| Compound | Space group | Case | Functional | Remark | Result |
|---|---|---|---|---|---|
| β-Si3N4 | P6_3/m | Ge–C defect pair (GeSi–CSi) | PBE0 | the host may rearrange around C_Si–Ge_Si(-4); some electrons of C_Si–Ge_Si(-4) may be the host's own; C_Si–Ge_Si(-4) may not be converged | transition level ε(2-/4-) measured from the VBM 5.52 eV |
| tetragonal MnNi2PdN | P4/mmm | - | r²SCAN | - | ⟨V_Bader⟩(Mn) 9.6 Å³; ⟨V_Bader⟩(Ni) 10.4 Å³; ⟨V_Bader⟩(Pd) 17.6 Å³; ⟨V_Bader⟩(N) 8.3 Å³ |